MACE-MPA-0 (machine-learned potential) predicts that Ir2Co3NiAl2 in Pmmm has a cell volume (8 atoms) of 100.1 Å³.
r2SCAN predicts that BiAlS2 in C2/c has a volume of the unit cell of 352.5 Å³ and a number of formula units Z of 4.
SevenNet-0+D3(BJ) (machine-learned potential) predicts that Ba2HgSe2F2 in P-4m2 has a unit cell volume (Z = 1) of 174.6 Å³ and a volume per atom of 24.95 Å³.
HSE03 gives Hf2S in P63/mmc a conventional cell volume of 116.5 Å³ and a number of atoms in the cell of 6.